Simulation summary

Formula	Space group	Method	Result
TiMoNi4Ag2 intermetallic	P-4m2	SevenNet-0 (machine-learned potential)	unit cell volume (8 atoms) 109.6 Å³; volume per atom 13.70 Å³
Al4As3P	P-43m	PET-MAD-S 1.6+D3(BJ) (machine-learned potential)	unit cell volume (8 atoms) 175.9 Å³